Calculated properties

* Ni₂TeS₂ in P3: PET-OMat, harmonic, on a structure that the potential relaxed and DFT didn't ratio of the lowest phonon gap's upper edge to its lower (1 if there is no gap) by a learned potential 1, zero-point energy by a learned potential 38.8 meV per atom, vibrational entropy at 298 K by a learned potential 147.0 J/(mol K)
* a-Hf₀.₅₄Mg₀.₃₈Sr₀.₀₈O₁.₄₁N₀.₀₉: r2SCAN+rVV10 (remark: a learned potential made the glass) vibrational entropy at 300 K 2.39 k_B per atom, zero-point energy 67.1 meV/atom
* Ta₂Cr in I4/mmm: PBEsol+DMFT electronic heat capacity coefficient γ 9.681 mJ/(mol K²)
* Ba2PdAl2 in R-3m: r²SCAN energy above hull 19 meV/atom, cohesive energy 3.57 eV/atom, states at Fermi level 0.64 per eV per atom, unenhanced Sommerfeld coefficient 7.50 mJ/(mol K²), density 4.31 g/cm³